Computed values

- tetragonal BeYb2Si2O7 (space group P-421m): r2SCAN volume 11.6 Å³ per atom
- monoclinic Ti2RbBr9 (space group P2/c), Ga replacing Ti (GaTi): r2SCAN+rVV10 with HSE06 band edges unpaired electrons (charge 0) 1, unpaired electrons (charge -1) 0.00
- 1T-SnSeS, vacancy on the S sublattice (VS), in the growth that favours it most: r2SCAN+rVV10 with HSE06 band edges (remark: further charges may be stable) formation energy with Fermi level at valence band top (charge +2) -0.26 eV, formation energy with Fermi level at valence band top (charge +1) 0.56 eV, formation energy with Fermi level at valence band top (charge 0) 1.43 eV
- orthorhombic InCuTeS (space group I212121): r2SCAN+rVV10 mean on site force constant (Cu) 58 N/m, mean on site force constant (In) 128 N/m, mean on site force constant (Te) 130 N/m, mean on site force constant (S) 124 N/m
- monoclinic V2UTl2S6 (space group C2/m): r2SCAN calculated least direct gap 0.34 eV, calculated band gap with spin-orbit coupling 0.14 eV
- rhombohedral ordered Mg0.5Cd0.5Po (space group R3m): r2SCAN+rVV10 energy above hull 4 meV/atom, cohesive energy 2.52 eV/atom, density 6.22 g/cm³, formation energy with spin-orbit coupling -0.417 eV/atom
- SmMgGa (space group P-62m): HSE06 undoped Seebeck coefficient (300 K) -18 μV/K, undoped Seebeck coefficient (600 K) -29 μV/K, undoped Seebeck coefficient (900 K) -30 μV/K
- tetragonal AuLu2LiO2Te2 (space group P-4m2): LDA electron effective mass 0.75 electron masses
- Al3Na4Ge3O12I sodalite: r2SCAN bulk over shear modulus 2.32, longitudinal sound speed 5.46 km/s, transverse sound speed 2.86 km/s, mean sound speed 3.20 km/s, Debye temperature 372 K, minimum lattice thermal conductivity 0.95 W/(m K)
- monoclinic Al2Fe8Si (space group C2/m): r2SCAN magnetic moment 1.79 μB per atom
- KPt2S3 (space group R-3m): r2SCAN strongest infrared line 322 cm-1, strongest infrared line's intensity 305 km/mol, total infrared intensity 491 km/mol, highest polar longitudinal frequency 334 cm-1
- trigonal Sn4HfSe10 (space group P-3m1), -1.5% uniaxial strain along [1-100]: HSE06+D3 calculated band gap 1.06 eV
- Ag6Mo10O33 (space group P-1): r2SCAN electron effective mass 6.20 electron masses
- trigonal MgBa3Ge2O8 (space group P-3m1): r2SCAN field gradient Vzz (Mg) -0.35 ×10²¹ V/m², field gradient's asymmetry (Mg) 0.00, quadrupole coupling size (Mg) 1.67 MHz, highest NQR line (Mg) 0.501 MHz, field gradient Vzz (Ge) -6.71 ×10²¹ V/m², field gradient's asymmetry (Ge) 0.00
- trigonal Ga2Cr3TiC2 (space group P3m1): r2SCAN resistivity times mean free path along worst axis 884 ×10⁻¹⁶ Ω m²
- cubic GaRhNiSc (space group F-43m): r2SCAN states at the Fermi level per eV per atom of its element (Sc 3d) 0.43, states at the Fermi level per eV per atom of its element (Ni 3d) 0.81, states at the Fermi level per eV per atom of its element (Rh 4d) 0.59, states at the Fermi level per eV per atom of its element (Ga 4s) 0.031, states at the Fermi level per eV per atom of its element (Ga 4p) 0.45